Calculated properties

At the r²SCAN level, orthorhombic LaNaO₄Si (Pnma) shows a me* along b of 0.67 m_e, an electron effective mass along [001] of 0.86 m_e and an electron effective mass along a of 0.93 m_e. According to r²SCAN, tetragonal Bi₂FeHf₂Pt (I-42d) has a mn* parallel to the (001) plane of 0.15 m_e and an electron effective mass along [001] of 0.12 m_e. According to r2SCAN+rVV10, orthorhombic (NH₄)₂Cd₃(SO₄)₃(OH)₂·2H₂O (Cmc2₁) has an electron effective mass along [001] of 0.50 m_e, a me* along b of 0.53 m_e and an electron effective mass along a of 0.70 m_e. At the r²SCAN level, hexagonal O₉Se₃Y₂ (P6₃/m) shows a mn* parallel to the (001) plane of 2.4 m_e and an electron effective mass along [001] of 0.76 m_e. According to r2SCAN+U, TiF3 (Cmmm) has a me* along b of 1.4 m_e, an electron effective mass along a of 1.4 m_e and an electron effective mass along [001] of 14 m_e. At the r2SCAN+rVV10 level, monoclinic C₁₂H₁₁CdN₉O₃ (C2) shows an electron effective mass along [001] of 1.7 m_e and a me* along b of 14 m_e. At the r2SCAN+U level, triclinic O₃₂V₂₅ (P1) shows an effective electron mass m*e (∥ [101]) of 5.0 m_e. According to r2SCAN+rVV10, triclinic PtC₂N₂H₈Cl₂ (P-1) has an electron mass 23° off the [10−1] direction of 1.3 m_e, an electron mass 14° off the [1−11] direction of 5.2 m_e and an electron effective mass at 3° from the b axis of 7.5 m_e. At the r²SCAN level, monoclinic Dy₃NdS₆ (P2₁/m) shows a me* along b of 0.42 m_e, an electron effective mass me* at 7° from the (001) normal of 0.92 m_e and an electron mass 7° off the a-axis of 1.6 m_e. At the r²SCAN level, Ba2Sr3Nb10O30 (P1) shows an electron effective mass along a of 0.51 m_e and an effective electron mass m*e (∥ [011]) of 2.8 m_e. At the r²SCAN level, TlInGa2F8 (P-3m1) shows a mn* parallel to the (001) plane of 0.77 m_e and an electron effective mass along [001] of 0.86 m_e. At the r2SCAN+rVV10 level, hexagonal I₃P (P6₃) shows a mn* parallel to the (001) plane of 1.1 m_e and an electron effective mass along [001] of 1.9 m_e.